First-principles data

Within DFT (r2SCAN), Ag4MgF7 in C2/m is found to have a plasma frequency of 1.33 eV, a rms Fermi velocity of 1.62 ×10⁵ m/s, a resistivity times mean free path of 52.3 ×10⁻¹⁶ Ω m², a lowest plasma frequency of 0.19 eV, a highest plasma frequency of 1.94 eV and a resistivity times mean free path along best axis of 28.4 ×10⁻¹⁶ Ω m².